First-principles data

| crystal | space group | method | result |
|---|---|---|---|
| LaMoO4 | #15 | r²SCAN | volume of the unit cell 330.2 Å³; number of formula units Z 4 |
| Sr8ZnAg | Cmmm | r2SCAN+rVV10 | cell volume 877.3 Å³; number of atoms in the cell 20 |
| ZrNiAuAl | #164 | r²SCAN | unit cell volume 131.9 Å³; number of atoms in the cell 8; volume per atom 16.49 Å³ |
| Cu2HgSnSeTe3 | #8 | SevenNet-0 (machine-learned potential) | unit cell volume 476.9 Å³; number of atoms in the cell 16 |
| TaPd2 | #69 | r²SCAN | unit-cell volume (Z = 4) 189.4 Å³; volume per atom 15.79 Å³ |
| SrPdGa6 | #123 | r²SCAN | cell volume (Z = 1) 155.0 Å³; volume per atom 19.38 Å³ |
| Li12Mg6Al | #148 | r2SCAN+rVV10 | unit cell volume (hexagonal axes, 57 atoms) 1186 Å³ |
| cubic antiperovskite Rb3AuO | - | r2SCAN+rVV10 | cell volume (Z = 1) 161.8 Å³ |